Calculated properties

r2SCAN meta-GGA gives CoS in P4/m, no. 83 a unit cell volume of 361.6 Å³ and a number of atoms in the cell of 16.

r2SCAN meta-GGA predicts that HfB in Cmcm, no. 63 has a unit cell volume (8 atoms) of 103.2 Å³.